Zr3Cu4Sn4 [Immm] by r2SCAN → DOS at E_F with SOC 0.49 per eV per atom
Y-Pd-Sn compound Y4PdSn8 [Pmm2] by r2SCAN → DOS at E_F with SOC 0.34 per eV per atom
Hf-Ti-Sn compound Hf3Ti2Sn3 [P63/mcm] by r2SCAN → DOS at E_F with SOC 0.53 per eV per atom
Nb-Ir-Pd compound Nb2IrPd2 [Immm] by r2SCAN → DOS at E_F with SOC 0.80 per eV per atom
Ca2Pt4Ge3Bi [P-4m2] by r2SCAN → DOS at E_F with SOC 0.45 per eV per atom
La2YAu [P4mm] by r2SCAN → DOS at E_F with SOC 0.85 per eV per atom
copper gold silicide (Cu2AuSi) [Pmmm] by r2SCAN → DOS at E_F with SOC 0.31 per eV per atom
Y3MgAu2 [P4/mmm] by r2SCAN → DOS at E_F with SOC 0.66 per eV per atom
uranium ruthenium carbide (U2RuC2) [I4/mmm] by r2SCAN → DOS at E_F with SOC 0.49 per eV per atom
TaNiRhCu [I-4m2] by r2SCAN → DOS at E_F with SOC 0.44 per eV per atom, cohesive energy E_c including the spin-orbit interaction 5.67 eV/atom
Ca-La-Au compound CaLa4Au5 [P4/mmm] by r2SCAN → DOS at E_F with SOC 0.68 per eV per atom
Sc-Hf-Ni-Cu compound ScHfNiCu [F-43m] by r2SCAN → DOS at E_F with SOC 0.58 per eV per atom, cohesive energy E_c including the spin-orbit interaction 4.93 eV/atom